Calculations on barium manganese arsenide (BaMn2As2) (space group I4/mmm) (temperature: 300) with r²SCAN yield a fractional four-phonon contribution to the inverse lifetime of heat-carrying phonons at 300 K from Boltzmann transport theory at the r2SCAN level of 13.9 % and a phonon mean free path at 50% cumulative lattice thermal conductivity at 300 K (BTE, r2SCAN) of 17.9 nm.
With r2SCAN+D4, we obtain for Tb2NCl2 (space group P-3m1) a fractional four-phonon contribution to the inverse lifetime of heat-carrying phonons at 300 K from Boltzmann transport theory at the r2SCAN level of 7.4 % and a phonon mean free path at 50% cumulative lattice thermal conductivity at 300 K (BTE, r2SCAN) of 48.7 nm.